Computed values

When Ag2GeTe3 in Cmc21 (at 300 K) is calculated with r2SCAN+rVV10, the frequency below which heat is carried in 100 nm grains (50%) is 30 cm-1 and the frequency below which heat is carried in 100 nm grains (90%) is 83 cm-1.
When ZnGeTeO$_{6}$ in No. 149 (600 K) is calculated with r2SCAN, the frequency below which heat is carried in 100 nm grains (50%) is 95 cm-1 and the frequency below which heat is carried in 100 nm grains (90%) is 374 cm-1.
When Na2Cu2ZrS4 in C2/m (at 300 K) is calculated with r2SCAN, the frequency below which heat is carried in 100 nm grains (50%) is 55 cm-1 and the frequency below which heat is carried in 100 nm grains (90%) is 179 cm-1.
When spinel ZnCo$_{2}$S$_{4}$ (300 K) is calculated with r2SCAN, the frequency below which heat is carried in 100 nm grains (50%) is 98 cm-1 and the frequency below which heat is carried in 100 nm grains (90%) is 247 cm-1.
We ran r2SCAN on La3Al5S12 in Ia-3d (at 600 K) and found that its frequency below which heat is carried in 100 nm grains (50%) is 42 cm-1 and its frequency below which heat is carried in 100 nm grains (90%) is 169 cm-1.
When Ba$_{2}$SrF$_{6}$ in No. 71 (300 K) is calculated with r2SCAN, the frequency below which heat is carried in 100 nm grains (50%) is 63 cm-1 and the frequency below which heat is carried in 100 nm grains (90%) is 169 cm-1.
When BaZn3(BO3)2F2 in P-3 (at 600 K) is calculated with r2SCAN, the frequency below which heat is carried in 100 nm grains (50%) is 59 cm-1 and the frequency below which heat is carried in 100 nm grains (90%) is 342 cm-1.
When AlTe in No. 12 (300 K) is calculated with r2SCAN+rVV10, the frequency below which heat is carried in 100 nm grains (50%) is 52 cm-1 and the frequency below which heat is carried in 100 nm grains (90%) is 91 cm-1.